First-principles data

formula	space group	functional	magnetic moment [μB/atom]	expt.
CuVO₃	C2/m, #12	r²SCAN+U	0.00	-
CaZnSb	P6₃/mmc, #194	r2SCAN meta-GGA	0.00	-
BaScSn	I4/mmm, #139	DFT (PBE)	0.00	-
Sr₂MnReO₆	I4/mmm, #139	r2SCAN meta-GGA	0.22	Sr2MnReO6 (double perovskite, P21/c): saturation moment per atom = 0.28 μB (4.2 K, at 5 T)
Mn₁₅Ga₃Sb₂	I4/mmm, #139	DFT (PBE)	0.32	-
Mo2H3	P-4m2	r2SCAN meta-GGA	0.00	-
Ba₃MoO₆	Fm-3m, #225	DFT (PBE)	0.00	-
Cs₂CdGeI₆	Pm, #6	r2SCAN meta-GGA	0.00	-